Task: estimate the r²SCAN+rVV10 result for monoclinic K4SiP4S12 (C2/c, no. 15).
Answer: silicon electric field gradient (V_zz) -1.36 ×10²¹ V/m² and EFG asymmetry parameter η at the Si site 0.53

Q: What does DFT (r2SCAN) give for monoclinic CuTa5 (C2/m, no. 12)?
A: The copper electric field gradient (V_zz) is -1.48 ×10²¹ V/m², the EFG asymmetry parameter η at the Cu site is 0.44, the magnitude of the Cu quadrupole coupling constant is 7.85 MHz and the max. NQR freq. (Cu) is 4.05 MHz.